Calculations on cubic Ru<sub>2</sub>TiGe [Fm-3m] with r²SCAN yield a cell volume V (16 atoms) of 220.3 Å³. Calculations on cubic CdNa<sub>2</sub>F<sub>6</sub> [Fm-3m] with LDA yield a cell volume V of 449.3 Å³ and a number of atoms in the cell of 36. With GGA-PBEsol, we obtain for Y2PdGe [P21/m] a cell volume V of 178.1 Å³ and a number of formula units Z of 2. Calculations on cubic BiHgBaRb [F-43m] with GGA-PBEsol yield a cell volume V of 592.1 Å³, a number of formula units Z of 4 and a volume per atom of 37.00 Å³. Calculations on Ba2SnTe3 [C2/c] with LDA yield a cell volume V of 909.6 Å³, a number of atoms in the cell of 24 and a volume per atom of 37.90 Å³. With r²SCAN, we obtain for cubic EuGeO<sub>3</sub> [Pm-3m] a cell volume V (5 atoms) of 56.30 Å³. Calculations on tetragonal Al<sub>3</sub>Cu [P4/mmm] with PBE+D3(BJ) yield a cell volume V (4 atoms) of 57.78 Å³. With GGA-PBEsol, we obtain for monoclinic Lu<sub>2</sub>C<sub>3</sub>N<sub>6</sub> [C2/m] a cell volume V (22 atoms) of 260.1 Å³ and a volume per atom of 11.82 Å³. Calculations on VFe2Be [Fm-3m] with r²SCAN yield a cell volume V (Z = 4) of 163.0 Å³. With MS2, we obtain for gamma-silicon nitride a cell volume V (Z = 8) of 465.9 Å³. Calculations on Pb2CdO2I2 [C2/m] with optPBE-vdW yield a cell volume V of 378.9 Å³ and a number of atoms in the cell of 14. With r²SCAN, we obtain for tetragonal GaIn<sub>4</sub>Sb<sub>4</sub>As [I-4m2] a cell volume V of 651.6 Å³ and a number of formula units Z of 2.